crystal	case	functional	migration barrier Em for 3D percolation [eV]
YAP (YAlO3)	V_O migration, ion charge: -2, path: the easiest that leads in all three directions	r2SCAN on a learned potential's paths	0.67